Calculated properties

Compound & Symmetry & System & Theory & HSE06+SOC band gap of the bands used [eV] \\
\hline
Cu2CdSiSe4 & No. 121 & temperature: 600, bands: hse06, carriers: electrons, doping: 19 & r2SCAN's bands fitted to HSE06's (with spin-orbit coupling) & 1.48 \\
Cu2ZnSiTeSe3 & No. 1 & temperature: 600, bands: hse06, carriers: electrons, doping: 19 & r2SCAN's bands fitted to HSE06's (with spin-orbit coupling) & 1.68 \\
Cu2AgSnP7 & No. 4 & - & r2SCAN's bands fitted to HSE06's (with spin-orbit coupling) & 1.17 \\